Simulation summary

According to DFT (r2SCAN), SrCa10Mg2 (Fmmm) has a mean Bader charge (Sr) of 1.19 e and a mean Bader charge (Mg) of -2.05 e.